Calculated properties

MACE-MPA-0 (machine-learned potential) predicts that Co3NiAl2 in Cm has a volume of the unit cell of 140.1 Å³, a number of formula units Z of 2 and a volume per atom of 11.67 Å³.
r2SCAN+rVV10 predicts that GeSnO2Cl2 in P4mm has a volume of the conventional unit cell (6 atoms) of 98.04 Å³.
PET-OMat-S (machine-learned potential) gives Cu3AsTe4 in Pm a unit cell volume (8 atoms) of 218.5 Å³ and a volume per atom of 27.31 Å³.
PBEsol predicts that SrAl2PbO6 in P4/mmm has a unit-cell volume of 107.3 Å³ and a number of formula units Z of 1.
SCAN gives ZrBeSi in P63/mmc a unit cell volume (6 atoms) of 86.87 Å³.
r2SCAN+U predicts that CeTaO4 in I41/a has a cell volume V of 332.2 Å³, a number of formula units Z of 4 and a volume per atom of 13.84 Å³.
PBEsol predicts that Co in Fm-3m has a cell volume V of 41.77 Å³, a number of atoms in the cell of 4 and a volume per atom of 10.44 Å³.
r2SCAN+rVV10 predicts that TaNb2ReS8 in Imm2 has a unit cell volume (24 atoms) of 451.2 Å³ and a volume per atom of 18.80 Å³.
r2SCAN predicts that Ti4Ir2Zn3 in C2/m has a volume of the conventional unit cell of 279.0 Å³ and a number of formula units Z of 2.
PBEsol gives CsZnI3 in Cmc21 (remark: doubtful: it relaxed to a cell whose proportions differ from the given one's by over 8%) a cell volume of 843.9 Å³ and a number of atoms in the cell of 20.
r2SCAN predicts that TaMn4Au in F-43m (remark: doubtful) has a unit cell volume of 367.1 Å³ and a number of atoms in the cell of 24.
r2SCAN+rVV10 gives HgZn2O3 in Pc a cell volume (48 atoms) of 627.8 Å³.
OFR2 gives Nb3Mo in Immm a conventional cell volume of 136.3 Å³, a number of atoms in the cell of 8 and a volume per atom of 17.03 Å³.
r2SCAN gives Ni4GaAl2Si in P4/mmm a cell volume of 92.32 Å³ and a number of atoms in the cell of 8.
r2SCAN+U predicts that MnFeF4 in P2/m has a unit cell volume (Z = 2) of 150.8 Å³ and a volume per atom of 12.57 Å³.
PET-OMat-S (machine-learned potential) predicts that Ni2PtFe3 in C2/m has a unit cell volume (12 atoms) of 146.4 Å³.
PBEsol predicts that Ti2CN in R-3m has a unit cell volume (hexagonal axes) of 115.0 Å³ and a number of formula units Z of 3.
r2SCAN+rVV10 gives Ti12CO3N2 in Cmm2 a unit-cell volume (Z = 2) of 442.1 Å³ and a volume per atom of 12.28 Å³.
PBEsol predicts that Ir2Co3Ag in Pmm2 has a unit cell volume (6 atoms) of 76.70 Å³.
rev-vdW-DF2 predicts that Ta2NbWS8 in Imm2 has a cell volume V of 450.2 Å³ and a number of atoms in the cell of 24.
rev-vdW-DF2 predicts that Pb5SeTe4 in I4/mmm has a conventional cell volume (20 atoms) of 699.1 Å³.
PBE gives Ca2NCl in P-3m1 a conventional cell volume of 78.36 Å³ and a number of formula units Z of 1.
PBEsol predicts that SmS2 in P21/c has a unit-cell volume (Z = 4) of 243.1 Å³.
PET-MAD-S 1.6 (machine-learned potential) gives V2SiP2S2 in P-6m2 a unit cell volume of 115.0 Å³ and a number of formula units Z of 1.